According to r2SCAN+U, NiIrTeO6 in P-31c (at 300 K) has a lattice thermal conductivity (a) of 11 W/(m K), a lattice thermal conductivity (b) of 11 W/(m K) and a lattice thermal conductivity (c) of 6.8 W/(m K). According to r2SCAN+U shifted to the HSE06 gap, VOF2 in P1 has a refractive index at long wavelengths of 1.85, an electronic permittivity of 3.43, a refractive index at 589 nm of 1.92, a birefringence at long wavelengths of 0.457, a birefringence at 589 nm of 0.515 and a Abbe number of 16. According to r²SCAN, a (010) slab of silver tellurite (Ag2TeO3) in P21/c (O termination above Ag) has a calculated gap at face of 2.04 eV. At the r²SCAN level, Na2HoWO4(PO4) in Ibca (remark: 4f levels left out) shows an energy above hull of 24 meV/atom, a density of 4.96 g/cm³ and a formation energy with spin-orbit coupling of -2.764 eV/atom.